Computed values

crystal  symmetry  theory  result
Nb2I7Cl  Cc  r2SCAN+D4  conventional cell volume 1455 Å³; number of formula units Z 4
CsAuCdTe2  Cmme  HSE  volume of the unit cell 765.2 Å³; number of atoms in the cell 20; volume per atom 38.26 Å³